Computed values

- CuW2P3 (C2/m, monoclinic): r2SCAN mean Bader basin volume (W) 13.9 Å³, mean Bader basin volume (Cu) 10.2 Å³, mean Bader basin volume (P) 16.2 Å³
- stannite SnZnAg2Te4: r2SCAN+rVV10 mean Bader basin volume (Ag) 25.0 Å³, mean Bader basin volume (Zn) 17.5 Å³, mean Bader basin volume (Sn) 26.5 Å³, mean Bader basin volume (Te) 39.7 Å³
- CuCoSc2C (P4/mmm, tetragonal): r2SCAN mean Bader basin volume (Sc) 10.9 Å³, mean Bader basin volume (Co) 16.0 Å³, mean Bader basin volume (Cu) 23.0 Å³, mean Bader basin volume (C) 12.4 Å³
- GdTl9Te6 (I4/m, tetragonal): r2SCAN+rVV10 mean Bader basin volume (Tl) 29.3 Å³, mean Bader basin volume (Gd) 19.1 Å³, mean Bader basin volume (Te) 39.5 Å³
- AuRb6I5 (C2/m, monoclinic): r2SCAN+rVV10 mean Bader basin volume (Rb) 30.6 Å³, mean Bader basin volume (Au) 56.3 Å³, mean Bader basin volume (I) 63.9 Å³
- Y4GeN3 (P63/mmc): r2SCAN mean Bader basin volume (Y) 14.0 Å³, mean Bader basin volume (Ge) 30.0 Å³, mean Bader basin volume (N) 16.4 Å³
- C10H15N3O4 (Pc, monoclinic): r2SCAN+rVV10 mean Bader basin volume (C) 9.3 Å³, mean Bader basin volume (H) 5.3 Å³, mean Bader basin volume (O) 16.9 Å³, mean Bader basin volume (N) 11.0 Å³
- Al6AuPd5 (Cmmm, orthorhombic): r2SCAN mean Bader basin volume (Pd) 21.7 Å³, mean Bader basin volume (Au) 24.9 Å³, mean Bader basin volume (Al) 6.7 Å³
- ZnNi4Y2Si3 (P-4m2, tetragonal): r2SCAN mean Bader basin volume (Y) 14.4 Å³, mean Bader basin volume (Ni) 15.0 Å³, mean Bader basin volume (Zn) 13.5 Å³, mean Bader basin volume (Si) 15.8 Å³